Q: What does MACE-MPA-0 (machine-learned potential) give for PtIn2SnO6 (platinum indium tin oxide) (R3)?
A: The cell volume (hexagonal axes, 30 atoms) is 394.9 Å³ and the volume per atom is 13.16 Å³.

Task: estimate the HSE result for SnTe (tin telluride) (R3m).
Answer: unit cell volume (hexagonal axes, 6 atoms) 197.0 Å³ and volume per atom 32.83 Å³

Q: What does r²SCAN+rVV10 give for K2TeSe3 (P21/c)?
A: The volume of the unit cell is 783.8 Å³, the number of formula units Z is 4 and the volume per atom is 32.66 Å³.

Task: estimate the PET-OMat-S (machine-learned potential) result for Y2ScAlN4 (R3m).
Answer: volume of the conventional unit cell (hexagonal axes) 296.0 Å³ and number of formula units Z 3

Q: What does GGA-PBEsol give for Si5Ge3SnC (Cm)?
A: The unit-cell volume (Z = 2) is 393.8 Å³.

Task: estimate the r²SCAN result for YMg5Rh2 (Immm).
Answer: volume of the unit cell (Z = 2) 325.9 Å³

Q: What does r²SCAN give for Ac2Pt3Si (actinium platinum silicide) (R-3m)?
A: The unit cell volume (hexagonal axes, 18 atoms) is 376.2 Å³.

Task: estimate the TPSS result for the Mg-In-Ga compound Mg4In3Ga (P4/mmm).
Answer: volume of the unit cell 175.5 Å³ and number of formula units Z 1